Calculated properties

## Pd5CdSe (palladium cadmium selenide) (space group #123)
r²SCAN results
unscreened plasma energy of free electrons: 3.16 eV
least unscreened plasma energy over polarisations: 3.02 eV
plasmonic quality −ε1/ε2 at 633 nm: 0.39
sunlight absorbed by an opaque piece: 36 %
daylight through a 10 nm film: 24 %
width of hyperbolic range: 0.00 eV

## CaNi4GeP2 (space group P4/mmm)
r²SCAN results
unscreened plasma energy of free electrons: 4.36 eV
least unscreened plasma energy over polarisations: 3.38 eV
lowest plasmon: 18.18 eV
plasmonic quality −ε1/ε2 at 633 nm: 0.13
sunlight absorbed by an opaque piece: 44 %
daylight through a 10 nm film: 36 %

## AgCu3Co4O12 (silver copper cobalt oxide) (space group #204)
r²SCAN+U results
unscreened plasma energy of free electrons: 1.62 eV
lowest plasmon: 8.29 eV
sunlight absorbed by an opaque piece: 68 %
daylight through a 10 nm film: 41 %
mean interband ε2 from 800 to 2500 nm: 4.5

## intermetallic CaAu4Zn (space group #63)
r²SCAN results
unscreened plasma energy of free electrons: 5.73 eV
least unscreened plasma energy over polarisations: 5.37 eV
plasmonic quality −ε1/ε2 at 633 nm: 1.5
sunlight absorbed by an opaque piece: 24 %
daylight through a 10 nm film: 35 %
width of hyperbolic range: 0.00 eV

## Nb2V2C3 (niobium vanadium carbide) (space group #12)
r²SCAN results
unscreened plasma energy of free electrons: 4.20 eV
least unscreened plasma energy over polarisations: 3.62 eV
lowest plasmon: 23.09 eV
sunlight absorbed by an opaque piece: 44 %
daylight through a 10 nm film: 23 %
width of hyperbolic range: 0.00 eV

## intermetallic Fe15Rh (space group #221)
r²SCAN results
unscreened plasma energy of free electrons: 5.60 eV
lowest plasmon: 9.02 eV
plasmonic quality −ε1/ε2 at 633 nm: 0.04
sunlight absorbed by an opaque piece: 39 %
daylight through a 10 nm film: 24 %
mean interband ε2 from 800 to 2500 nm: 22

## Mo3B2 (molybdenum boride) (space group #127)
r²SCAN results
unscreened plasma energy of free electrons: 5.77 eV
least unscreened plasma energy over polarisations: 5.11 eV
plasmonic quality −ε1/ε2 at 633 nm: 0.37
sunlight absorbed by an opaque piece: 34 %
daylight through a 10 nm film: 22 %
width of hyperbolic range: 0.00 eV

## Pt3CuZn4 (space group I4/mmm)
r²SCAN results
unscreened plasma energy of free electrons: 7.02 eV
least unscreened plasma energy over polarisations: 6.52 eV
lowest plasmon: 15.34 eV
plasmonic quality −ε1/ε2 at 633 nm: 0.78
sunlight absorbed by an opaque piece: 31 %
daylight through a 10 nm film: 35 %

## intermetallic MgAg3Zn4 (space group #71)
r²SCAN results
unscreened plasma energy of free electrons: 8.65 eV
least unscreened plasma energy over polarisations: 8.35 eV
lowest plasmon: 9.80 eV
plasmonic quality −ε1/ε2 at 633 nm: 1.2
sunlight absorbed by an opaque piece: 19 %
daylight through a 10 nm film: 23 %

## intermetallic Sr2Cu4InSn3 (space group #115)
r²SCAN results
unscreened plasma energy of free electrons: 5.39 eV
least unscreened plasma energy over polarisations: 4.94 eV
lowest plasmon: 12.27 eV
plasmonic quality −ε1/ε2 at 633 nm: 0.58
sunlight absorbed by an opaque piece: 37 %
daylight through a 10 nm film: 41 %

## Zr2GeAs3 (space group P-4m2)
r²SCAN results
unscreened plasma energy of free electrons: 3.96 eV
least unscreened plasma energy over polarisations: 1.79 eV
lowest plasmon: 18.52 eV
sunlight absorbed by an opaque piece: 47 %
daylight through a 10 nm film: 24 %
width of hyperbolic range: 0.00 eV

## intermetallic Ir3AuZn4 (space group #139)
r²SCAN results
unscreened plasma energy of free electrons: 5.71 eV
least unscreened plasma energy over polarisations: 5.45 eV
lowest plasmon: 19.29 eV
plasmonic quality −ε1/ε2 at 633 nm: 0.22
sunlight absorbed by an opaque piece: 39 %
daylight through a 10 nm film: 25 %